Compound; Symmetry; Method; Net magnetic moment [μB per formula unit]
NiSiP4; P21/c; DFT (r2SCAN); 0.00
Mg2ZnS3; Cmc21; r²SCAN+rVV10; 0.00